Simulation summary

compound	symmetry	system	functional	ΔM_tot [Bohr magnetons]
MgCdS2	R3m, #160	neutral cadmium vacancy defect, Cd-rich	r2SCAN	0.0
gamma-NaFeO2	-	neutral iron vacancy defect, Fe-rich	r2SCAN+U	2
Pb7SnTe8	Fm-3m, #225	neutral tellurium vacancy defect, site 24e at 0.25 0 0, Te-rich	r2SCAN+rVV10	0.0
SrV4O9	P4/n, #85	neutral oxygen vacancy defect, site 8g at 0.01 0.67 0.42, O-rich	r2SCAN+U	0.0